Simulation summary

1. Al3DyC3 in P63/mmc: r2SCAN cell volume V 174.9 Å³, number of atoms in the cell 14
2. Heusler InAg2Li: HISS volume of the unit cell 287.7 Å³, number of atoms in the cell 16
3. SnSi4C5 in Cm: optB88-vdW unit-cell volume 230.2 Å³, number of formula units Z 2
4. AlCuAgSc in F-43m: HSEsol unit-cell volume 255.8 Å³, number of formula units Z 4
5. Zn3CdSe4 in Pm: r2SCAN unit cell volume 193.5 Å³, number of formula units Z 1
6. PdCs2I6 in Fm-3m: r2SCAN cell volume 1529 Å³, number of atoms in the cell 36
7. CuNiCoNb in Pmmm: PBEsol conventional cell volume 48.68 Å³, number of formula units Z 1
8. Ba6Pd5O15 in R32: PBEsol unit-cell volume (hexagonal axes, 78 atoms) 1163 Å³, volume per atom 14.92 Å³
9. InGaAl2N4 in I-42m: r2SCAN volume of the conventional unit cell (16 atoms) 188.6 Å³
10. double perovskite RuEuSr2O6: r2SCAN cell volume V 280.0 Å³, number of formula units Z 2
11. Ga2Sr3As4 in C2/c: r2SCAN+rVV10 volume of the conventional unit cell 960.5 Å³, number of formula units Z 4, volume per atom 26.68 Å³
12. Pb2CdSn3Te6 in P4/mmm: MACE-MPA-0 (machine-learned potential) unit cell volume 396.8 Å³, number of atoms in the cell 12
13. NaFeCl4 in P212121: r2SCAN+rVV10 cell volume 597.1 Å³, number of atoms in the cell 24
14. Rb2MnSe2 in Ibam: r2SCAN+rVV10 volume of the conventional unit cell (20 atoms) 643.2 Å³
15. 3C-SiC: RPBE unit cell volume (Z = 4) 85.68 Å³
16. Ti5Sc in P-62m: HSE03 volume of the conventional unit cell 109.4 Å³, number of formula units Z 1
17. ZrLu3As4 in Cmmm: HSE06 unit cell volume 354.1 Å³, number of atoms in the cell 16
18. AuRb2Cs2Br3 in Cmmm: rMS-RPBEl volume of the unit cell (Z = 2) 841.9 Å³
19. NiCoSi4 in Pmmn: MACE-MPA-0 (machine-learned potential) conventional cell volume 157.8 Å³, number of formula units Z 2
20. PdPtSi in I-4m2: PBEsol cell volume (6 atoms) 91.43 Å³, volume per atom 15.24 Å³
21. paratellurite (TeO2): r2SCAN+rVV10 cell volume 174.8 Å³, number of formula units Z 4, volume per atom 14.57 Å³
22. W2GeSi3 in Pm: r2SCAN cell volume (12 atoms) 166.0 Å³
23. Al2GaIn5Sb8 in Imm2: PET-MAD-S 1.6 (machine-learned potential) unit cell volume (32 atoms) 1049 Å³
24. Li4AgH3 in R-3m: vdW-DF3-opt2 unit cell volume (hexagonal axes) 241.7 Å³, number of formula units Z 3, volume per atom 10.07 Å³
25. CdNi2O4 in I41/a: PBEsol volume of the conventional unit cell (Z = 4) 301.5 Å³, volume per atom 10.77 Å³
26. Tl3ClBr2 in Immm: r2SCAN unit cell volume 431.6 Å³, number of formula units Z 2
27. SnCr6Si in P-3: PET-OMat-S (machine-learned potential) volume of the conventional unit cell 302.7 Å³, number of formula units Z 3
28. modified spinel Mg2SiO4: MACE-MPA-0 (machine-learned potential) conventional cell volume 559.0 Å³, number of atoms in the cell 56
29. NiCaCl6 in R-3: r2SCAN volume of the conventional unit cell (hexagonal axes, 24 atoms) 552.1 Å³
30. Au2BaSiSe4 in I222: HSE06 volume of the conventional unit cell (16 atoms) 450.6 Å³
31. Cu2AgIr in P2/m: optB86b-vdW cell volume V (Z = 1) 55.39 Å³
32. Al3Ni3Zr2Y in Amm2: PBE volume of the unit cell (Z = 2) 301.9 Å³